PtAg3 in P2/m
functional: LAK
cell volume V (Z = 1): 73.56 Å³
volume per atom: 18.39 Å³